First-principles data

Formula  Symmetry  Theory  Result
Ca3 Ga1 N3  P2₁/c, monoclinic  DFT-r2SCAN  unit cell volume (Z = 4) 415.2 Å³
AgCuCd4  C2/m  PET-OMat-S (machine-learned potential)  unit cell volume (Z = 2) 230.5 Å³
C8 Si7 Sn1  P-4m2, tetragonal  DFT-r2SCAN  volume of the unit cell 175.3 Å³; number of formula units Z 1
In1 Pt2 Zr1  Fm-3m, cubic  DFT-r2SCAN  unit-cell volume (16 atoms) 289.3 Å³
Be1 S4 Te2 Zn5  R3, rhombohedral  DFT-PBEsol  unit cell volume (hexagonal axes) 753.0 Å³; number of formula units Z 3; volume per atom 20.92 Å³
CsHSe  P21/m  DFT-PBEsol  cell volume V 193.8 Å³; number of formula units Z 2
Ge8 Ir6 Mo1 W1  R3, rhombohedral  DFT-r2SCAN  cell volume (hexagonal axes) 742.8 Å³; number of formula units Z 3
Co1 N2 Th1  P4/mmm, tetragonal  DFT-r2SCAN  volume of the conventional unit cell 50.24 Å³; number of atoms in the cell 4